DFT results

- BaTa2S6 (space group C2/m): r²SCAN+rVV10 energy above hull 123 meV/atom, cohesive energy 5.47 eV/atom, density 4.82 g/cm³, formation energy with spin-orbit coupling -1.315 eV/atom
- wurtz-stannite Cu2MgSiS4(010) on an orthorhombic MgTe2O5(010) substrate: r²SCAN+rVV10 with HSE06 band edges valence offset (film less substrate) 0.888 eV, conduction offset (film less substrate) 0.723 eV
- Ga3OCl5 (space group P-1), (010) surface: r²SCAN+rVV10 surface ionization energy 7.3 eV
- C8H12N6O4 (space group #14): r²SCAN+rVV10 electrons per atom (filled shells, C 2p) 2.5, band centre from the valence band top (filled shells, C 2p) -4.68 eV, electrons per atom (filled shells, H 1s) 0.6, band centre from the valence band top (filled shells, H 1s) -5.94 eV, electrons per atom (filled shells, O 2p) 4.7, band centre from the valence band top (filled shells, O 2p) -3.12 eV
- CsCrV2O7 (cesium chromium vanadium oxide) (space group #13): r²SCAN+U electrons per atom (filled shells, O 2p) 4.8, band centre from the valence band top (filled shells, O 2p) -3.26 eV
- BeZnSi2P4 (space group #82), (001)-oriented surface, top layer a half-occupied layer of P, then ZnSi and, on the other side, top layer a half-occupied layer of P, then BeSi: r2SCAN meta-GGA mean surface energy 1.38 J/m², filled surface states above valence top 0.35 eV, empty surface states below conduction bottom 0.72 eV, mean tensile surface stress averaged over directions 1.4 N/m
- Sc2GeO5 (space group #15), at T = 600 K: r2SCAN meta-GGA median free path (heat carriers) 35 nm, median speed (heat carriers) 3.7 km/s, median lifetime (heat carriers) 7.9 ps
- Al2GeO4F2 (space group Pnma), S on F's site: HSE06 hybrid DFT (remark: further charges may be stable) transition level above valence band (+3/+1) 1.60 eV, transition level below conduction band (+3/+1) 4.87 eV, transition level above valence band (+1/0) 2.47 eV, transition level below conduction band (+1/0) 3.99 eV, transition level above valence band (0/-1) 3.84 eV, transition level below conduction band (0/-1) 2.63 eV
- YScSe3 (yttrium scandium selenide) (space group #5): HSE06 hybrid DFT calculated least direct gap 2.27 eV, calculated band gap with spin-orbit coupling 1.37 eV
- La2Cu4ZnGe3 (space group P-4m2): r2SCAN meta-GGA bulk modulus 100 GPa
- ordered Mg0.5Zn0.5S (space group #33), (001) in-plane biaxial strain of -0.5%: optB88-vdW calculated smallest direct gap 2.807 eV
- Rb2KScBr6 (rubidium potassium scandium bromide) (space group #14): r²SCAN+rVV10 volume 35 Å³/atom